Calculated properties

Compound, Space group, Case, Method, Remark, Calculated Eg [eV], observed
orthorhombic CsHoZnSe₃, "Cmcm, no. 63", -, r²SCAN+rVV10, 4f levels left out, 2.54, -
rhombohedral Ba₅Bi₂O₉Cl₂, "R32, no. 155", -, an optimally tuned hybrid with spin-orbit coupling, -, 2.59, -
monoclinic TlBaOBr, "C2/m, no. 12", -, DD-r²SCANH with spin-orbit coupling, -, 3.68, -
zinc-blende InP, -, "+1.5% biaxial strain in (001), no Poisson relaxation", GW (G0W0@LDA), -, 1.01, unstrained InP (F-43m): band gap = 1.3 eV (300 K)
orthorhombic Ca₃Pd₄As₄, "Pmmm, no. 47", -, r2SCAN, -, 0.00, -
CsMn2P2, I4/mmm, -, PBE, -, 0.00, -
hexagonal ordered In₀.₅Ga₀.₅S, "P6₃mc, no. 186", "2D sheet, 1-layer", HSE06@PBE, -, 2.86, -
cubic Li₃As, "Fm3̄m, no. 225", -, GW (G0W0@PBE), -, 1.94, -
beta-LiAl, Fd-3m, +1.5% uniaxial strain along [111], PW91, -, 0.00, "unstrained LiAl (NaTl type, Fd-3m): band gap = 0 eV (metallic, no gap)"
tetragonal Ba₃SrCa₂Mo₂O₁₂, "P4̄m2, no. 115", -, HSE06, -, 3.44, -
trigonal Bi₂InTe₃Cl₃, "P31m, no. 157", -, HSE06, -, 2.31, -
LuOI, P4/nmm, -, r²SCAN+rVV10, -, 3.62, -